DFT results

Q: What does DFT-r2SCAN give for wurtzite cadmium selenide?
A: The unit-cell volume is 115.0 Å³ and the number of atoms in the cell is 4.

Q: What does DFT-PBEsol give for Fe₂Co₃Mn₄ (C2/m) (remark: doubtful)?
A: The unit cell volume is 182.5 Å³ and the number of atoms in the cell is 18.